DFT results

Within r²SCAN shifted to the HSE06 gap, Rb2Pu(PO4)2 (space group P-3) is found to have a lowest photon energy with direct absorption coefficient α_dir ≥ 1 μm⁻¹ of 3.61 eV, a calculated excess of the optical onset over the energy gap of 0.32 eV, a lowest photon energy with direct absorption coefficient α_dir ≥ 10 μm⁻¹ of 4.29 eV, a 589 nm absorption coefficient due to k-conserving transitions of 0.00 per μm and an ideal solar cell efficiency for a 0.5 μm thick absorber with direct absorption only of 0.8 %.
sodium chloride (110) on Si3Ge(112) [diamond structure (110)], lattice match 2 was studied in r²SCAN+rVV10, where its work of separation equals 0.678 J m-2, its minimum interfacial distance equals 2.46 angstrom and its interface dipole barrier equals -1.90 eV.
Within PBEsol, ZrMn2O6 (space group P-31m) (lattice fixed to that of TiMn2O6) is found to have a softest optical mode frequency at q = 0 (negative if unstable) of 157.3 cm-1.
Within PBEsol, BaIn2SnO6 (space group R-3) (remark: doubtful) is found to have a reciprocal of the direction-averaged inverse hole effective mass of 2.258 m_0.
dimolybdenum nitride (001) on cubic hafnium oxide (111) was studied in r²SCAN+rVV10, where its minimum interfacial distance equals 2.14 angstrom and its interface dipole barrier equals -0.10 eV.
Within r²SCAN+rVV10 with HSE06 band edges, N replacing Se (NSe) in SiSeS (space group C2/m) (remark: further charges may be stable) is found to have a PL FWHM (300 K, electron capture, initial charge 0) of 0.52 eV.
LaLuCu2O2Te2 (space group P4mm) was studied in r²SCAN, where its calculated energy band gap equals 1.4 eV.
Within HSE06+D3, Bi2Te3 (dibismuth tritelluride) (space group Pnma) is found to have a calculated lowest direct bandgap of 0.82 eV, a ρ_calc of 8.31 g cm⁻³ and an E_compound − E_competing phases of 46 meV/atom. Experiment gives Bi2Te3 (R-3m) a smallest direct gap of 0.18 eV and a density of 7.8587 g/cm³.
CuSiP2 (space group I-42d) was studied in r²SCAN, where its resistivity × MFP, worst axis equals 15.6 ×10⁻¹⁶ Ω m².
C11H19Cl2NO3RuS2 (space group P-1) was studied in r²SCAN+rVV10, where its electron effective mass me* at 3° from a equals 6.8 m_0 and its electron effective mass m* along a direction tilted 4° from the reciprocal axis b* equals 7.9 m_0.
Within HSE06, La4CoO8 (space group C2/c) is found to have a maximum magnitude of the atomic-sphere moment μ(Co) of 0.94 μB.
LaZn(110) on lanthanum hafnate (110) was studied in r²SCAN+rVV10, where its minimum interfacial distance equals 2.32 angstrom and its interface dipole barrier equals 1.12 eV.
Within HSE06, as a correction to r²SCAN+rVV10, the (110) surface of AgGaTe2 (space group I-42d) is found to have a surface ionization energy (HSE06) of 5.39 eV and a surface HSE06 electron affinity of 4.16 eV.
Within HSE06, Sb2S6O21 (space group P-1) is found to have a calculated energy band gap of 6.0 eV.
Ba3Si2B6O16 (space group P-1) was studied in r²SCAN, where its principal EFG component Vzz at the Si site equals -1.30 ×10²¹ V/m² and its Si-site field-gradient asymmetry parameter equals 0.75.
Within r²SCAN + spin-orbit coupling, NaLaSiS4 (space group P21) is found to have a valence-band spin splitting Δv of 11 meV and a spin-splitting energy ΔE (CB) of 1 meV.